DFT results

* FeB4 in Pnnm, (010) surface, ending in half a plane of B over B and B: DFT (r2SCAN) work function 6.0 eV
* tetragonal MnFe$_{5}$Ni$_{4}$(110) slab in P4mm, film thickness 3.4 Å: DFT-PBEsol work function 4.7 eV
* V2NiGa in Immm, (110) surface: DFT (r2SCAN) work function 4.1 eV
* YbSn3 in Pm-3m, (110) surface: DFT (r2SCAN) work function 3.6 eV
* cubic Fe$_{3}$Cu(331) slab in Fm$\bar{3}$m: DFT (r2SCAN) work function 4.4 eV
* Pd2Au2Al in I4/mmm, (110) surface, 8.2 Å film: HISS work function 4.9 eV
* rhombohedral Hf$_{2}$Te$_{3}$(10$\bar{1}$1) slab in R$\bar{3}$: r2SCAN+rVV10 work function 4.1 eV
* orthorhombic K$_{2}$PdTe$_{2}$(100) slab in Immm, film thickness 8.0 Å: DFT-PBEsol work function 3.3 eV
* hexagonal LaTaSi$_{3}$(11$\bar{2}$0) slab in P6$_{3}$/mmc, film thickness 6.2 Å: HSEsol+SOC work function 4.6 eV
* antiperovskite Ca$_{3}$GeN(100) slab, Ca$_{2}$N-terminated, with CaGe beneath: DFT (r2SCAN) work function 2.9 eV
* rhombohedral Ca$_{2}$Pd$_{3}$Zn(11$\bar{2}$3) slab in R$\bar{3}$m: DFT (r2SCAN) work function 3.3 eV
* monoclinic Ca$_{2}$Pd$_{2}$Sb(001) slab in C2/c, terminated by half a layer of Sb, with Ca beneath: DFT (r2SCAN) work function 3.5 eV
* Ti4Fe2As3, (010) film, about 11 Å thick ({10-10} on the underlying hexagonal axes), with Zr for the outermost Ti: optPBE-vdW work function 3.8 eV
* tetragonal HfPtNiZn(100) slab in I$\bar{4}$m2, film thickness 9.9 Å: DFT (LDA) work function 4.6 eV
* orthorhombic HfTi$_{2}$N$_{2}$(010) slab in Immm, film thickness 4.1 Å: HSE12s+SOC work function 2.8 eV
* trigonal Li$_{3}$Ag$_{2}$Zn$_{4}$(01$\bar{1}$3) slab in P$\bar{3}$m1: DFT (r2SCAN) work function 4.0 eV